Compound  Space group  Functional  Real relative permittivity (n² − k²) at 633 nm  Im(ε) at 633 nm
PrRhSi2  Cmcm  r2SCAN meta-GGA  2.5  13
Co3Ir  P-6m2, hexagonal  r2SCAN meta-GGA  -12  41
Ag2CuSbSe4  I-42m, tetragonal  r2SCAN+rVV10  6.0  3.8
Cu3Te2S2  C2/m, monoclinic  r2SCAN meta-GGA  -0.50  17
Ca2PdPt4Si3  P-4m2  r2SCAN meta-GGA  -6.0  17
YPdAg2  I4/mmm  r2SCAN meta-GGA  -0.27  16
CaPd3V4O12  R-3, rhombohedral  r2SCAN+U  5.9  5.0
ScCoGa3  Pm-3m  r2SCAN meta-GGA  6.4  21
Sr3Al11  Immm, orthorhombic  r2SCAN meta-GGA  -4.0  28
ordered Mg0.5Zn0.5Al3  Amm2, orthorhombic  r2SCAN meta-GGA  -40  34
MgFe2B4  Immm, orthorhombic  r2SCAN meta-GGA  0.39  23
LaRuSn  Pnma, orthorhombic  r2SCAN meta-GGA  3.0  15
CuSBr  P-3m1, trigonal  r2SCAN+rVV10  -1.8  0.91
ThS  Fm-3m, cubic  r2SCAN meta-GGA  -12  5.5
MgZrIn2  Cmmm, orthorhombic  r2SCAN meta-GGA  2.9  22
MgTiIrPt  I-4m2, tetragonal  r2SCAN meta-GGA  4.7  27